Calculated properties

According to DFT (r2SCAN), a dilute Nb solute in NbRu15B24 [P3m1] has a dopant heat of solution ΔH$_{sol}$ of -0.44 eV, a dopant solution energy at the solubility limit of 1.55 eV, a volume change per dopant atom of 4.4 Å³ and a binding energy E$_{bind}$ between a dopant atom and a vacancy of 0.00 eV.
At the DFT (r2SCAN) level, magnesium dissolved at low concentration in magnesium cobalt silicide MgCo$_{7}$Si$_{16}$ [Fm-3m, no. 225] shows a dopant heat of solution ΔH$_{sol}$ of 1.34 eV, a dopant solution energy at the solubility limit of 1.52 eV, a volume change per dopant atom of 6.6 Å³ and a binding energy E$_{bind}$ between a dopant atom and a vacancy of 0.64 eV.
According to DFT (r2SCAN), calcium dissolved at low concentration in calcium hafnium silicide CaHf$_{15}$Si$_{16}$ [Cm, no. 8] has a dopant heat of solution ΔH$_{sol}$ of 0.06 eV, a dopant solution energy at the solubility limit of 1.28 eV, a volume change per dopant atom of 7.9 Å³ and a binding energy E$_{bind}$ between a dopant atom and a vacancy of 0.16 eV.